Calculated properties

Calculations on MgZnO2 (space group R3m) (+1.5% uniaxial strain along [11-20]) with DFT (PBEsol) yield an a of 3.223 Å, a unit-cell parameter c of 15.65 Å, a D_calc of 4.257 g/cm3, an average distance from each atom to its closest neighbor of 1.969 Å, a shortest Zn–X distance (X in the first shell) of 1.969 Å and a maximum first-shell bond length around zinc of 1.987 Å.
With DFT (r2SCAN), we obtain for YPtIn (space group Pnma) (no spin) a cell volume per atom of 21.8 Å^3/atom.
Calculations on CsPbPS4 (space group Pnma) with PBEsol, harmonic yield a minimum PBEsol ω_opt at Γ (< 0 if imaginary) of -43 1/cm, a GGA-PBEsol frequency of the top Gamma-point phonon excluding the LO shift of 557 1/cm, a lowest phonon frequency at cell-doubling q-points (PBEsol, negative if imaginary) of -43 1/cm, a most negative imaginary-mode wavenumber calculated with the PBEsol functional (0 if none) of -43 1/cm and a highest phonon frequency calculated with PBEsol of 572 1/cm.
Calculations on PtBaS2 (space group Cmcm) with r2SCAN+rVV10 yield a computed electronic band gap of 0.17 eV.
With vdW-DF-cx, we obtain for a sheet of GeSb2Se2Te2 (space group R3m) (1 layer thick) a cleavage energy of 0.39 J m⁻².
With PBE-D4, we obtain for AlAsO4 of zeolite framework type ATO at a temperature of 420 K and a pressure of 8 bar (Xe, single gas) an activation barrier for diffusion in the crystal of 0.931 RT and a log10 of the Henry coefficient in mmol g⁻¹ bar⁻¹ of 0.491.
With DFT (r2SCAN), we obtain for WGeV (space group I4mm) a ΔH_f of -0.02 eV atom⁻¹.
With DFT (PBE), we obtain for GaCe3 (space group Pm-3m) a ΔH_f of -0.25 eV atom⁻¹.
Calculations on ordered Ba0.5Sr0.5Cl2 (space group P4/mmm) (superlattice with 1/1 periodicity) with DFT (PBE) yield a ΔH_f of -2.58 eV atom⁻¹.
With vdW-DF-C09, we obtain for InBPSb (space group R3m) a ΔH_f of 0.13 eV atom⁻¹.
With hybrid DFT (HSE06), we obtain for Fe3Ni2F10 (space group C2/m) an electronic band gap at the HSE06 level of 3.10 eV.
Calculations on Ga5InAs6 (space group P3m1) (uniaxial strain ∥ [0001]: -3%) with DFT (PBEsol) yield a lowest optical phonon frequency at Γ (imaginary shown as negative) of 31.72 1/cm.
With DFT (r2SCAN), we obtain for Fe2NaO3F (space group Cm) a highest magnetic moment on any atom of 3.75 Bohr magnetons, a magnetization of 0.00 T and a lowest energy among non-FM spin configurations, referenced to FM of -212 meV per magnetic atom.
Calculations on MgSiNi3 (space group Pm-3m) with DFT-LDA yield a near-Fermi-level density of states (DOS, window half-width ≈ 0.2 eV) of 0.526 states/eV per atom, a C11 of 321.2 GPa, a C12 of 27.95 GPa and a C44 of -7.00 GPa.
Calculations on Pb2Cd2TbNa3 (space group Fmm2) with a learned potential, Reuss's bound at 300 K, on a structure that the potential relaxed and DFT didn't yield a Reuss bulk modulus at 300 K from a machine-learning interatomic potential of 32.5 GPa.
With DFT (r2SCAN), we obtain for MgK2Si2O6 (space group I-42m) a ΔH_f of -2.75 eV atom⁻¹.